DFT results

[r2SCAN, for one domain at 0 K] Na₇(HPO₄)₂(PO₄) (space group Pc, No. 7): magnitude of d_33 along [001] = 15.5 pC/N
[r2SCAN, for one domain at 0 K] ZrSnO₄ (space group Pnc2, No. 30): magnitude of d_33 along [001] = 3.7 pC/N
[r2SCAN+rVV10, for one domain at 0 K] CsGeBrCl₂ (space group P3₁, No. 144): magnitude of d_33 along [001] = 18.1 pC/N
[r2SCAN+rVV10, for one domain at 0 K] Rb₆HgS₄ (space group P6₃mc, No. 186): magnitude of d_33 along [001] = 29.1 pC/N